With r2SCAN, we obtain for Y2AgCuO4 (10-11) (space group P-6m2) (terminated by half a layer of Y over O, from the bulk band edges) a surface ionization potential (IP) of 3.25 eV.
With r2SCAN+rVV10, we obtain for LiCa2ICl3F (001) (space group P-1) a surface ionization potential (IP) of 7.60 eV.
Calculations on weberite-type Gd3NbO7 (011) (space group C222_1) (terminated by O over O and O, from the bulk band edges) with HSE06 yield a surface ionization potential (IP) of 7.04 eV.
With r2SCAN+U, we obtain for the (010) surface of NiPtO3 (space group Pna21) a surface ionization potential (IP) of 6.56 eV.